Calculated properties

According to PBE, Hg3 S1 Se1 Te1 (space group Imm2) has a unit cell volume (Z = 2) of 377.2 Å³.